Simulation summary

## ScSbS$_3$ (C2/m)
rev-vdW-DF2 results
average distance between Sc and its 5 nearest neighbours: 2.634 Å